Ir3NiFe2 in Cmmm, orthorhombic by DFT (r2SCAN) -> energy above the convex hull 43 meV/atom, cohesion energy 6.00 eV per atom, density of states at the Fermi level 0.56 per eV per atom, bare Sommerfeld coefficient 7.86 mJ/(mol K²), calculated density 15.86 g/cm³, ΔEf with SOC -0.104 eV per atom
Al4Co5Ti in P4/mmm, tetragonal by DFT (r2SCAN) -> energy above the convex hull 51 meV/atom, cohesion energy 4.78 eV per atom, density of states at the Fermi level 0.25 per eV per atom, bare Sommerfeld coefficient 5.9 mJ/(mol K²), calculated density 6.35 g/cm³
InAu2Ag5 in Pbam, orthorhombic by DFT (r2SCAN) -> energy above the convex hull 12 meV/atom, cohesion energy 3.04 eV per atom, density of states at the Fermi level 0.25 per eV per atom, bare Sommerfeld coefficient 4.64 mJ/(mol K²), calculated density 12.2 g/cm³, ΔEf with SOC -0.091 eV per atom
NiMnSb2 in P-3m1, trigonal by DFT (r2SCAN) -> energy above the convex hull 74 meV/atom, cohesion energy 3.45 eV per atom, density of states at the Fermi level 0.57 per eV per atom, bare Sommerfeld coefficient 5.36 mJ/(mol K²), calculated density 7.69 g/cm³, ΔEf with SOC -0.210 eV per atom